According to DFT-PBEsol, Rb3AgCl4 (space group Pm-3m) has a calculated density of 3.392 g/cm^3, a mean NN distance of 3.140 Å, a unit cell dimension a of 6.281 Å, an average bond length from Rb to its 6 closest atoms of 3.140 Å and an average bond length from Ag to its 6 closest atoms of 3.140 Å.
At the DFT-r2SCAN level, LaAu3Si (space group I4mm) shows a calculated density of 11.99 g/cm^3, a cohesion energy of 4.45 eV per atom and a density of states at the Fermi energy of 0.482 per eV per atom.
At the DFT-r2SCAN level, Na2ZnH4 (space group Pmn21) shows a calculated density of 1.91 g/cm^3, an energy relative to competing phases of 16 meV atom⁻¹ and a cohesion energy of 2.07 eV per atom.
According to DFT-r2SCAN, BaMo2Ge2 (space group I4/mmm) has a calculated density of 7.09 g/cm^3, an energy relative to competing phases of 222 meV atom⁻¹, a cohesion energy of 4.39 eV per atom and a density of states at the Fermi energy of 0.57 per eV per atom.
According to DFT-r2SCAN, BaTaNbO6 (space group P2) has a calculated density of 6.67 g/cm^3, an energy relative to competing phases of 17 meV atom⁻¹ and a cohesion energy of 6.90 eV per atom.
According to r2SCAN+U, CsMnF4 (space group P4/mmm) has a calculated density of 4.35 g/cm^3.
According to DFT-r2SCAN, Ti2BeGe2 (space group P4/mbm) has a calculated density of 5.60 g/cm^3, an energy relative to competing phases of 203 meV atom⁻¹, a cohesion energy of 4.53 eV per atom and a density of states at the Fermi energy of 0.57 per eV per atom.
According to DFT-r2SCAN, LiFeS2 (space group Cm) has a calculated density of 2.64 g/cm^3, an energy relative to competing phases of 37 meV atom⁻¹ and a cohesion energy of 3.95 eV per atom.